DFT results

| formula | symmetry | functional | avg. Bader vol. (Rb) [Å³] | avg. Bader vol. (Na) [Å³] | avg. Bader vol. (Mn) [Å³] | avg. Bader vol. (Cl) [Å³] |
|---|---|---|---|---|---|---|
| Rb3NaMnCl6 | R-3m | r2SCAN+U+rVV10 | 28.6 | 8.9 | 11.4 | 35.0 |